When PtCrSe4 (No. 12) is calculated with r²SCAN+rVV10, the density is 7.57 g/cm³.

When Ac2SnTe (No. 123) is calculated with r2SCAN, the density is 7.43 g/cm³, the cohesive energy is 4.53 eV/atom and the states at Fermi level is 0.238 per eV per atom.

We ran r²SCAN+D3(BJ) on InSb3SSe5 (No. 8) and found that its density is 5.699 g/cm³, its mean distance to the nearest neighbour is 2.708 Å, its lattice constant a is 19.21 Å, its lattice constant b is 3.969 Å, its lattice constant c is 6.978 Å and its β of the conventional cell is 96.59 °.

When YHf3N4 (No. 221) is calculated with r2SCAN, the density is 11.56 g/cm³, the energy above competing phases is 92 meV/atom, the cohesive energy is 7.15 eV/atom and the states at Fermi level is 0.25 per eV per atom.

We ran r²SCAN+rVV10 on amorphous Sb57Te43 (remark: a learned potential made the glass) and found that its density is 5.996 g/cm³, its Young's modulus is 24.120 GPa, its mean coordination is 2.813, its mean bond length is 2.907 Å and its formation energy is 0.044 eV/atom.

We ran r2SCAN on KSc2Ta3O2N3 (P3m1) and found that its density is 9.15 g/cm³, its energy above competing phases is 84 meV/atom, its cohesive energy is 6.76 eV/atom and its states at Fermi level is 0.18 per eV per atom.

We ran r²SCAN+rVV10 on amorphous Zn0.58In0.42Ox (remark: a learned potential made the glass) and found that its density is 6.276 g/cm³, its Young's modulus is 102 GPa, its mean coordination of the cations is 4.72, its mean bond length is 2.067 Å and its formation energy is -1.64 eV/atom.

We ran r²SCAN+rVV10 on Cu2MoTe4 (No. 121) (NM calculation) and found that its density is 6.31 g/cm³ and its cohesive energy is 3.59 eV/atom.